Calculated properties

When monoclinic AuGeSiP3 (Cm, #8) is calculated with r2SCAN meta-GGA, the DOS near E_F (about ±0.2 eV) is 0.094 states/eV per atom.